First-principles data

compound	symmetry	functional	result
CsH	P6/mmm	r²SCAN+rVV10	unit cell volume (Z = 3) 195.3 Å³
GeSi₆C	R3m	PBEsol	unit cell volume (hexagonal axes) 432.9 Å³; number of formula units Z 3; volume per atom 18.04 Å³